DFT results

According to PBE, PdNi3Si8 in P4/mmm has a cell volume (Z = 1) of 170.2 Å³.
At the PBE level, orthorhombic Al5GaSb6 in #25 shows a cell volume (Z = 1) of 362.6 Å³.
At the MACE-MPA-0 (machine-learned potential) level, Sc3Al3PNO6 in Cm shows a cell volume of 340.5 Å³ and a number of formula units Z of 2.
At the PBEsol level, orthorhombic Sn3Ni3Zr2Hf in #44 shows a cell volume (Z = 2) of 335.0 Å³.
According to LDA, ilmenite-type lithium metaarsenate in #148 has a cell volume (hexagonal axes, Z = 6) of 281.2 Å³.
At the MACE-MPA-0 (machine-learned potential) level, Na3ScCl6 in R-3 shows a cell volume (hexagonal axes, Z = 3) of 780.2 Å³.
At the r2SCAN+rVV10 level, monoclinic K2NH2 in #5 shows a cell volume (Z = 2) of 262.8 Å³.
At the r2SCAN level, Gd6Co2Al in Immm shows a cell volume of 926.6 Å³ and a number of formula units Z of 4.
At the r2SCAN level, FeCoSi in P63/mmc shows a cell volume (6 atoms) of 66.60 Å³.
At the PBEsol level, tetragonal MnCr8 in #139 shows a cell volume of 200.0 Å³ and a number of formula units Z of 2.
According to PBE, tetragonal GeSi7 in #121 has a cell volume of 333.0 Å³ and a number of formula units Z of 2.
According to LDA, monoclinic HgSbO2F in #11 has a cell volume (Z = 2) of 145.4 Å³.